DFT results

Sc3SiC in Pm-3m, No. 221
functional: DFT (r2SCAN)
unit cell volume: 86.25 Å³
number of formula units Z: 1
volume per atom: 17.25 Å³

LaPd2 in I4/mmm, No. 139
functional: DFT (r2SCAN)
cell volume V (12 atoms): 257.2 Å³

Hf2WPt in P4/mmm, No. 123
functional: DFT (PBEsol)
conventional cell volume: 70.94 Å³
number of atoms in the cell: 4

LaRu in P63/mmc, No. 194
functional: DFT (r2SCAN)
cell volume: 102.0 Å³
number of formula units Z: 2
volume per atom: 25.49 Å³

Li6PO5Cl in F-43m, No. 216
functional: rSCAN
unit cell volume: 548.9 Å³
number of formula units Z: 4

anatase hafnium(IV) oxide
functional: DFT-LDA
cell volume (Z = 4): 162.1 Å³

PbSiN2 in I-42d, No. 122
functional: DFT (PBEsol)
cell volume V: 215.4 Å³
number of atoms in the cell: 16

NbMoPt6 in P-6m2, No. 187
functional: PET-OMat-S (machine-learned potential)
unit cell volume: 126.0 Å³
number of formula units Z: 1

EuSnNAs in P3m1, No. 156
functional: SevenNet-0 (machine-learned potential)
unit-cell volume (4 atoms): 93.51 Å³

MgCuAs in I41md, No. 109
functional: DFT (r2SCAN)
unit cell volume (Z = 4): 212.7 Å³

alpha-niobium(IV) oxide
functional: revTPSS
unit cell volume (96 atoms): 1135 Å³
volume per atom: 11.82 Å³

CoZn5O6 in P3m1, No. 156
functional: DFT (PBE)
unit cell volume: 148.2 Å³
number of formula units Z: 1